Computed values

Task: estimate the r²SCAN result for NaMn2N3 (C2/m) (remark: the magnetic order is undecided).
Answer: site magnetic moment (max.) 2.95 μ_B, magnetic polarization J 0.00 T, magnitude of the spin polarization at the Fermi level 0.0 % and energy of the lowest non-ferromagnetic order relative to the ferromagnetic state -3 meV per magnetic atom

Task: estimate the r²SCAN result for Cr2MnFe2B2 (Amm2).
Answer: site magnetic moment (max.) 3.04 μ_B, magnetic polarization J 1.24 T, magnitude of the spin polarization at the Fermi level 42 % and energy of the lowest non-ferromagnetic order relative to the ferromagnetic state 9 meV per magnetic atom

Task: estimate the r2SCAN+U+rVV10 result for AgFeOBr2 (Pca21).
Answer: site magnetic moment (max.) 3.72 μ_B, magnetic polarization J 0.00 T and energy of the lowest non-ferromagnetic order relative to the ferromagnetic state -176.2 meV per magnetic atom

Task: estimate the GGA-PBE result for CrTiO3 (R3c).
Answer: site magnetic moment (max.) 2.01 μ_B, magnetic polarization J 0.46 T and magnitude of the spin polarization at the Fermi level 100 %

Task: estimate the r²SCAN result for Gd2HgO4 (C2/m).
Answer: site magnetic moment (max.) 6.85 μ_B, magnetic polarization J 0.00 T and energy of the lowest non-ferromagnetic order relative to the ferromagnetic state -3 meV per magnetic atom

Q: What does r²SCAN give for TiMnBN (Cmcm)?
A: The site magnetic moment (max.) is 1.76 μ_B, the magnetic polarization J is 0.00 T, the magnitude of the spin polarization at the Fermi level is 0.0 % and the energy of the lowest non-ferromagnetic order relative to the ferromagnetic state is -88 meV per magnetic atom.

Task: estimate the GGA-PBE result for KCr3S5 (C2/m).
Answer: site magnetic moment (max.) 2.65 μ_B, magnetic polarization J 0.00 T and energy of the lowest non-ferromagnetic order relative to the ferromagnetic state -47 meV per magnetic atom

Task: estimate the r²SCAN result for Cs4IrO4 (C2/m).
Answer: site magnetic moment (max.) 1.17 μ_B, magnetic polarization J 0.00 T and energy of the lowest non-ferromagnetic order relative to the ferromagnetic state -5 meV per magnetic atom

Task: estimate the r²SCAN result for CaMn2SnS6 (C2/m).
Answer: site magnetic moment (max.) 3.67 μ_B, magnetic polarization J 0.00 T and energy of the lowest non-ferromagnetic order relative to the ferromagnetic state -19 meV per magnetic atom

Task: estimate the r²SCAN result for LiGdAl2 (Fm-3m).
Answer: site magnetic moment (max.) 7.23 μ_B, magnetic polarization J 0.00 T, magnitude of the spin polarization at the Fermi level 0.0 % and energy of the lowest non-ferromagnetic order relative to the ferromagnetic state -55.7 meV per magnetic atom

Q: What does r²SCAN give for Li5Cr2H13 (P1)?
A: The site magnetic moment (max.) is 1.61 μ_B, the magnetic polarization J is 0.00 T and the energy of the lowest non-ferromagnetic order relative to the ferromagnetic state is -2 meV per magnetic atom.

Q: What does r2SCAN+U+rVV10 give for VF2 (P21212) (remark: the magnetic order is undecided)?
A: The site magnetic moment (max.) is 2.28 μ_B, the magnetic polarization J is 0.00 T and the energy of the lowest non-ferromagnetic order relative to the ferromagnetic state is -30 meV per magnetic atom.

Task: estimate the r2SCAN+U result for Ac2MnPtO6 (Fm-3m).
Answer: site magnetic moment (max.) 3.93 μ_B, magnetic polarization J 0.00 T and energy of the lowest non-ferromagnetic order relative to the ferromagnetic state -61 meV per magnetic atom

Q: What does r2SCAN+U give for CrSi2O6 (C2) (remark: the magnetic order is undecided)?
A: The site magnetic moment (max.) is 1.58 μ_B, the magnetic polarization J is 0.20 T and the energy of the lowest non-ferromagnetic order relative to the ferromagnetic state is 0.0 meV per magnetic atom.

Task: estimate the r2SCAN+U result for TlCr3O8 (C2/m).
Answer: site magnetic moment (max.) 2.30 μ_B, magnetic polarization J 0.00 T and energy of the lowest non-ferromagnetic order relative to the ferromagnetic state -6 meV per magnetic atom

Q: What does PBE+U give for CrO (P42/mmc)?
A: The site magnetic moment (max.) is 2.93 μ_B, the magnetic polarization J is 0.00 T and the energy of the lowest non-ferromagnetic order relative to the ferromagnetic state is -203 meV per magnetic atom.

Task: estimate the r2SCAN+rVV10 result for CuVSe2 (I-42d).
Answer: site magnetic moment (max.) 1.88 μ_B, magnetic polarization J 0.27 T and energy of the lowest non-ferromagnetic order relative to the ferromagnetic state 38 meV per magnetic atom

Task: estimate the r2SCAN+rVV10 result for YMnI (P-3m1).
Answer: site magnetic moment (max.) 3.17 μ_B, magnetic polarization J 0.00 T, magnitude of the spin polarization at the Fermi level 0.0 % and energy of the lowest non-ferromagnetic order relative to the ferromagnetic state -463 meV per magnetic atom

Q: What does r2SCAN+U give for V2OF3 (P21)?
A: The site magnetic moment (max.) is 2.00 μ_B, the magnetic polarization J is 0.83 T and the energy of the lowest non-ferromagnetic order relative to the ferromagnetic state is 3.1 meV per magnetic atom.

Q: What does GGA-PBE give for RbGd2F7 (Aem2)?
A: The site magnetic moment (max.) is 6.83 μ_B, the magnetic polarization J is 1.08 T and the energy of the lowest non-ferromagnetic order relative to the ferromagnetic state is 0.0 meV per magnetic atom.

Task: estimate the r²SCAN result for Lu6Co7Ni5 (R-3m) (remark: the magnetic order is undecided).
Answer: site magnetic moment (max.) 1.67 μ_B, magnetic polarization J 0.41 T, magnitude of the spin polarization at the Fermi level 33 % and energy of the lowest non-ferromagnetic order relative to the ferromagnetic state 2.5 meV per magnetic atom

Task: estimate the r2SCAN+U result for K2Fe4O7 (P-31m).
Answer: site magnetic moment (max.) 3.98 μ_B, magnetic polarization J 0.00 T and energy of the lowest non-ferromagnetic order relative to the ferromagnetic state -269 meV per magnetic atom

Task: estimate the r2SCAN+rVV10 result for TiMn2N (P4/nmm).
Answer: site magnetic moment (max.) 3.23 μ_B, magnetic polarization J 0.06 T and magnitude of the spin polarization at the Fermi level 15 %

Q: What does r²SCAN give for LaTiOsO6 (P312)?
A: The site magnetic moment (max.) is 1.38 μ_B, the magnetic polarization J is 0.00 T and the energy of the lowest non-ferromagnetic order relative to the ferromagnetic state is -7.2 meV per magnetic atom.